DFT (r2SCAN) predicts that KAlSi3O8 (P-1) has an electron effective mass mn* (density of states) of 0.51 m0, a Nc at room temperature of 9e+18 cm⁻³, an energy difference between the first and second conduction bands of 2.58 eV, a hole effective mass mh* of 6.4 m0, a m*_DOS,h of 8.5 m0 and an effective valence band density of states (300 K) of 6.2e+20 cm⁻³.

r²SCAN+rVV10 gives barium silver hafnium selenide (BaAg2HfSe4) (I222) an electron effective mass mn* (density of states) of 0.94 m0, a Nc at room temperature of 2.3e+19 cm⁻³, an energy difference between the first and second conduction bands of 0.39 eV, a hole effective mass mh* of 0.36 m0, a m*_DOS,h of 0.36 m0 and an effective valence band density of states (300 K) of 5.3e+18 cm⁻³.

r²SCAN+rVV10 gives ordered K0.5Li0.5ZnBr3 (C2/c) an electron effective mass mn* (density of states) of 0.43 m0, a Nc at room temperature of 7.1e+18 cm⁻³, an energy difference between the first and second conduction bands of 0.63 eV, a hole effective mass mh* of 5.5 m0, a m*_DOS,h of 6.9 m0 and an effective valence band density of states (300 K) of 4.5e+20 cm⁻³.

r²SCAN+rVV10 gives bismuth gold sulfide (BiAuS2) (P1) an electron effective mass mn* (density of states) of 0.82 m0, a Nc at room temperature of 1.9e+19 cm⁻³, an energy difference between the first and second conduction bands of 0.39 eV, a hole effective mass mh* of 0.79 m0, a m*_DOS,h of 1.9 m0 and an effective valence band density of states (300 K) of 6.6e+19 cm⁻³.

r²SCAN+rVV10 gives SrGeSe2 (Pmn21) an electron effective mass mn* (density of states) of 1.9 m0, a Nc at room temperature of 6.7e+19 cm⁻³, an energy difference between the first and second conduction bands of 0.14 eV, a hole effective mass mh* of 0.72 m0, a m*_DOS,h of 2.2 m0 and an effective valence band density of states (300 K) of 8.3e+19 cm⁻³.

r²SCAN+rVV10 gives C14H13N3O2S (P-1) an electron effective mass mn* (density of states) of 9.9 m0, a Nc at room temperature of 7.8e+20 cm⁻³, an energy difference between the first and second conduction bands of 0.08 eV, a hole effective mass mh* of 11 m0, a m*_DOS,h of 11 m0 and an effective valence band density of states (300 K) of 9.5e+20 cm⁻³.

r²SCAN+U gives Fe3O2(PO4)2 (P21/c) an electron effective mass mn* (density of states) of 9.9 m0, a Nc at room temperature of 7.8e+20 cm⁻³, a gap to the next-higher conduction band in the same spin channel of 1.26 eV, a hole effective mass mh* of 9.1 m0, a m*_DOS,h of 12 m0 and an effective valence band density of states (300 K) of 9.9e+20 cm⁻³.

r²SCAN+U gives cesium gadolinium cobalt oxide (CsGdCoO3) (Cmcm) an electron effective mass mn* (density of states) of 1.8 m0, a Nc at room temperature of 6.3e+19 cm⁻³, a gap to the next-higher conduction band in the same spin channel of 0.84 eV, an exchange splitting between the conduction band minima of the two spin channels of 1.26 eV, a hole effective mass mh* of 2.1 m0 and a m*_DOS,h of 2.6 m0.

r²SCAN+rVV10 predicts that sulvanite Cu3NbTe4 (P-43m) has an electron effective mass mn* (density of states) of 2.3 m0, a Nc at room temperature of 8.7e+19 cm⁻³, an energy difference between the first and second conduction bands of 0.40 eV, a hole effective mass mh* of 0.56 m0, a m*_DOS,h of 1.2 m0 and an effective valence band density of states (300 K) of 3.2e+19 cm⁻³.

r²SCAN+rVV10 gives cesium ruthenium oxide (Cs3RuO3) (Cmcm) an electron effective mass mn* (density of states) of 9.1 m0, a Nc at room temperature of 6.9e+20 cm⁻³, a gap to the next-higher conduction band in the same spin channel of 0.00 eV, a hole effective mass mh* of 27 m0, a m*_DOS,h of 10 m0 and an effective valence band density of states (300 K) of 8.5e+20 cm⁻³.

r²SCAN+rVV10 predicts that C6N2Se2S2Cl2 (P21/c) has an electron effective mass mn* (density of states) of 3.9 m0, a Nc at room temperature of 1.9e+20 cm⁻³, an energy difference between the first and second conduction bands of 0.00 eV, a hole effective mass mh* of 0.92 m0, a m*_DOS,h of 5.2 m0 and an effective valence band density of states (300 K) of 2.9e+20 cm⁻³.

DFT (r2SCAN) predicts that indium fluoride (In2F3) (C2/m) has an electron effective mass mn* (density of states) of 0.67 m0, a Nc at room temperature of 1.4e+19 cm⁻³, an energy difference between the first and second conduction bands of 2.01 eV, a hole effective mass mh* of 0.87 m0, a m*_DOS,h of 1.3 m0 and an effective valence band density of states (300 K) of 3.9e+19 cm⁻³.

DFT (r2SCAN) predicts that terbium neptunium nitride (Tb2NpN4) (Pbam) has an electron effective mass mn* (density of states) of 2.8 m0, a Nc at room temperature of 1.2e+20 cm⁻³, a gap to the next-higher conduction band in the same spin channel of 0.00 eV, a hole effective mass mh* of 7.0 m0, a m*_DOS,h of 7.9 m0 and an effective valence band density of states (300 K) of 5.5e+20 cm⁻³.

r²SCAN+rVV10 predicts that ScSiSe3 (R-3) has an electron effective mass mn* (density of states) of 4.1 m0, a Nc at room temperature of 2.1e+20 cm⁻³, an energy difference between the first and second conduction bands of 0.57 eV, a hole effective mass mh* of 2.1 m0, a m*_DOS,h of 5.1 m0 and an effective valence band density of states (300 K) of 2.9e+20 cm⁻³.

DFT (r2SCAN) gives lithium strontium bismuth sulfide (LiSrBiS3) (P21/m) an electron effective mass mn* (density of states) of 0.92 m0, a Nc at room temperature of 2.2e+19 cm⁻³, an energy difference between the first and second conduction bands of 0.36 eV, a hole effective mass mh* of 1.3 m0, a m*_DOS,h of 2.8 m0 and an effective valence band density of states (300 K) of 1.2e+20 cm⁻³.

DFT (r2SCAN) gives BaCd(SeO4)2 (R-3) an electron effective mass mn* (density of states) of 0.48 m0, a Nc at room temperature of 8.3e+18 cm⁻³, an energy difference between the first and second conduction bands of 1.64 eV, a hole effective mass mh* of 5.4 m0, a m*_DOS,h of 18 m0 and an effective valence band density of states (300 K) of 1.9e+21 cm⁻³.

DFT (r2SCAN) gives BaLaBS4 (P21/m) an electron effective mass mn* (density of states) of 1.6 m0, a Nc at room temperature of 5.1e+19 cm⁻³, an energy difference between the first and second conduction bands of 0.49 eV, a hole effective mass mh* of 0.89 m0, a m*_DOS,h of 1.8 m0 and an effective valence band density of states (300 K) of 6e+19 cm⁻³.

r²SCAN+rVV10 gives rubidium cadmium antimonide (Rb4CdSb2) (R-3m) an electron effective mass mn* (density of states) of 0.25 m0, a Nc at room temperature of 3.2e+18 cm⁻³, an energy difference between the first and second conduction bands of 1.42 eV, a hole effective mass mh* of 3.0 m0, a m*_DOS,h of 8.6 m0 and an effective valence band density of states (300 K) of 6.4e+20 cm⁻³.

DFT (r2SCAN) gives yttrium titanium tantalate (P21/c) an electron effective mass mn* (density of states) of 8.9 m0, a Nc at room temperature of 6.7e+20 cm⁻³, an energy difference between the first and second conduction bands of 0.00 eV, a hole effective mass mh* of 2.5 m0, a m*_DOS,h of 2.6 m0 and an effective valence band density of states (300 K) of 1e+20 cm⁻³.

DFT (r2SCAN) predicts that beta-hafnium oxide phosphate has an electron effective mass mn* (density of states) of 6.2 m0, a Nc at room temperature of 3.8e+20 cm⁻³, an energy difference between the first and second conduction bands of 0.00 eV, a hole effective mass mh* of 3.3 m0, a m*_DOS,h of 5.4 m0 and an effective valence band density of states (300 K) of 3.2e+20 cm⁻³.

r²SCAN+rVV10 gives rubidium lanthanum neptunium selenide (Rb3La3NpSe8) (R-3m) an electron effective mass mn* (density of states) of 7.1 m0, a Nc at room temperature of 4.8e+20 cm⁻³, a gap to the next-higher conduction band in the same spin channel of 0.00 eV, a hole effective mass mh* of 4.7 m0, a m*_DOS,h of 3.8 m0 and an effective valence band density of states (300 K) of 1.8e+20 cm⁻³.

DFT (r2SCAN) predicts that sodium scandium protactinium sulfide (Na2Sc2PaS6) (C2/m) has an electron effective mass mn* (density of states) of 1.8 m0, a Nc at room temperature of 5.8e+19 cm⁻³, a gap to the next-higher conduction band in the same spin channel of 0.11 eV, an exchange splitting between the conduction band minima of the two spin channels of 0.09 eV, a hole effective mass mh* of 25 m0 and a m*_DOS,h of 9.4 m0.

r²SCAN+U gives RbU2O5F (P4/mmm) an electron effective mass mn* (density of states) of 3.4 m0, a Nc at room temperature of 1.6e+20 cm⁻³, a gap to the next-higher conduction band in the same spin channel of 0.00 eV and a spacing between the uppermost valence band and the next one of like spin of 0.00 eV.

r²SCAN+U+rVV10 predicts that magnesium manganese iodide (MgMn3I8) (R-3m) has an electron effective mass mn* (density of states) of 1.9 m0, a Nc at room temperature of 6.5e+19 cm⁻³, a gap to the next-higher conduction band in the same spin channel of 0.05 eV, a hole effective mass mh* of 2.0 m0, a m*_DOS,h of 6.8 m0 and an effective valence band density of states (300 K) of 4.5e+20 cm⁻³.

r²SCAN+U predicts that Ba2Co(AsO4)2 (P-1) has an electron effective mass mn* (density of states) of 13 m0, a Nc at room temperature of 1.1e+21 cm⁻³, a gap to the next-higher conduction band in the same spin channel of 0.21 eV, a hole effective mass mh* of 14 m0, a m*_DOS,h of 14 m0 and an effective valence band density of states (300 K) of 1.3e+21 cm⁻³.

DFT (r2SCAN) predicts that lanthanum tungsten oxide (La2WO6) (P212121) has an electron effective mass mn* (density of states) of 3.1 m0, a Nc at room temperature of 1.4e+20 cm⁻³, an energy difference between the first and second conduction bands of 0.00 eV, a hole effective mass mh* of 9.2 m0, a m*_DOS,h of 6.0 m0 and an effective valence band density of states (300 K) of 3.7e+20 cm⁻³.

DFT (r2SCAN) gives palmierite-type strontium orthovanadate an electron effective mass mn* (density of states) of 5.1 m0, a Nc at room temperature of 2.9e+20 cm⁻³, an energy difference between the first and second conduction bands of 0.23 eV, a hole effective mass mh* of 2.9 m0, a m*_DOS,h of 8.8 m0 and an effective valence band density of states (300 K) of 6.6e+20 cm⁻³.

r²SCAN+rVV10 gives BiThNTe2 (P4/nmm) an electron effective mass mn* (density of states) of 1.0 m0, a Nc at room temperature of 2.5e+19 cm⁻³, an energy difference between the first and second conduction bands of 0.00 eV, a hole effective mass mh* of 0.80 m0, a m*_DOS,h of 2.2 m0 and an effective valence band density of states (300 K) of 8e+19 cm⁻³.

r²SCAN+U gives TlBaUBr6 (P-31c) an electron effective mass mn* (density of states) of 2.8 m0, a Nc at room temperature of 1.2e+20 cm⁻³, a gap to the next-higher conduction band in the same spin channel of 0.00 eV, an exchange splitting between the conduction band minima of the two spin channels of 0.31 eV, a m*_DOS,h of 27 m0 and an effective valence band density of states (300 K) of 3.5e+21 cm⁻³.

DFT (r2SCAN) gives BaZnAm2O5 (I4/mcm) an electron effective mass mn* (density of states) of 1.9 m0, a Nc at room temperature of 6.8e+19 cm⁻³, a gap to the next-higher conduction band in the same spin channel of 0.01 eV, an exchange splitting between the conduction band minima of the two spin channels of 2.40 eV, a hole effective mass mh* of 2.2 m0 and a m*_DOS,h of 2.2 m0.

r²SCAN+rVV10 predicts that C40H32N2O2 (C2) has an electron effective mass mn* (density of states) of 5.7 m0, a Nc at room temperature of 3.4e+20 cm⁻³, an energy difference between the first and second conduction bands of 0.37 eV, a m*_DOS,h of 17 m0, an effective valence band density of states (300 K) of 1.7e+21 cm⁻³ and an energy spacing of the two uppermost valence bands of 0.06 eV.

DFT (r2SCAN) predicts that potassium mercury titanium oxide (K2HgTiO4) (C2) has an electron effective mass mn* (density of states) of 1.1 m0, a Nc at room temperature of 2.7e+19 cm⁻³, an energy difference between the first and second conduction bands of 1.74 eV, a hole effective mass mh* of 2.0 m0, a m*_DOS,h of 3.7 m0 and an effective valence band density of states (300 K) of 1.8e+20 cm⁻³.